CuInSi [I4mm, No. 107] by rev-vdW-DF2 → unit cell volume 104.3 Å³, number of atoms in the cell 6
CdHg2O5Zn2 [R3m, No. 160] by CHGNet 0.3.0 (machine-learned potential) → unit cell volume (hexagonal axes) 468.3 Å³, number of formula units Z 3
GaInLiPt [F-43m, No. 216] by DFT (r2SCAN) → unit cell volume 256.2 Å³, number of formula units Z 4
Al2Ca3Sb4 [Pnnm, No. 58] by DFT (r2SCAN) → unit cell volume (18 atoms) 528.5 Å³, volume per atom 29.36 Å³
GeMn2Rh3 [Cmmm, No. 65] by DFT (PBEsol) → unit cell volume 324.7 Å³, number of formula units Z 4, volume per atom 13.53 Å³
Ac2As2N2U [C2/m, No. 12] by DFT (r2SCAN) → unit cell volume 325.8 Å³, number of atoms in the cell 14
Ca6PdSb2 [P-62m, No. 189] by r2SCAN+rVV10 → unit cell volume (Z = 1) 267.2 Å³
O6OsRhSr2 [R-3, No. 148] by MACE-MPA-0 (machine-learned potential) → unit cell volume (hexagonal axes, Z = 3) 384.5 Å³
MoNa4O8W [F-43m, No. 216] by DFT (r2SCAN) → unit cell volume 748.1 Å³, number of formula units Z 4
Au2CuSn4 [P-1, No. 2] by DFT (PBEsol) → unit cell volume 153.9 Å³, number of formula units Z 1
As2LaNi4 [P4_2/mnm, No. 136] by DFT (r2SCAN) → unit cell volume (14 atoms) 207.9 Å³, volume per atom 14.85 Å³
Cr3Cu2S8V [R-3m, No. 166] by DFT (r2SCAN) → unit cell volume (hexagonal axes) 716.2 Å³, number of atoms in the cell 42
KSn2Se2S2 [P1] by hybrid DFT (HSE06) → unit cell volume 451.1 Å³, number of formula units Z 2
CuKO6SrW [F-43m, No. 216] by DFT (r2SCAN) → unit cell volume (Z = 4) 474.4 Å³
Se2Sr [Pnma, No. 62] by DFT (PBEsol) → unit cell volume 340.5 Å³, number of formula units Z 4, volume per atom 28.37 Å³
Br6HfRb2 [I4/m, No. 87] by PET-OMat-S (machine-learned potential) → unit cell volume (18 atoms) 670.8 Å³
BHf2N4Ti3 [C2/m, No. 12] by DFT (r2SCAN) → unit cell volume 216.0 Å³, number of formula units Z 2, volume per atom 10.80 Å³
Co4Ge6Zn [I-42m, No. 121] by DFT (r2SCAN) → unit cell volume 316.4 Å³, number of atoms in the cell 22, volume per atom 14.38 Å³
Ba2HfO6Pb [P4/mmm, No. 123] by SevenNet-0+D3(BJ) (machine-learned potential) → unit cell volume 153.0 Å³, number of atoms in the cell 10
Fe2O5Pb2 [I-4m2, No. 119] by PBE+U → unit cell volume (36 atoms) 621.4 Å³
cubic perovskite BaO3V by DFT (r2SCAN) → unit cell volume 60.95 Å³, number of formula units Z 1
ILaO4Sc2 [P4/mmm, No. 123] by DFT (PBEsol) → unit cell volume 133.4 Å³, number of atoms in the cell 8
AlInP2 [P-4m2, No. 115] by revPBE+D3(BJ) → unit cell volume 89.13 Å³, number of atoms in the cell 4
MnGaAl2 [I4/mmm] by DFT (r2SCAN) → unit cell volume 114.6 Å³, number of formula units Z 2